DFT results

- La2BeN2 (space group I4/mmm): r2SCAN+rVV10 net magnetic moment per formula unit 0.00 μB
- orthorhombic Li2FeF4 (space group Cmcm, orthorhombic): r2SCAN+U net magnetic moment per formula unit 0.00 μB
- monoclinic La2Co2Ga2C (space group C2/m, monoclinic): DFT-r2SCAN net magnetic moment per formula unit 0.00 μB
- tetragonal BeCrO4 (beryllium chromate) (space group I-4, tetragonal): DFT-r2SCAN net magnetic moment per formula unit 0.00 μB